DFT results

trigonal SeTe₃ (P3₁21) was studied in r2SCAN+rVV10, where its mean time between polar phonon emissions by a hot electron equals 146.4 fs, its power loss per hot electron to polar optical phonons equals 0.038 eV/ps, its effective mass m* of hot electrons equals 0.143 m₀ and its inverse effective dielectric constant (1/ε_∞ − 1/ε_0) for carrier cooling equals 0.0108.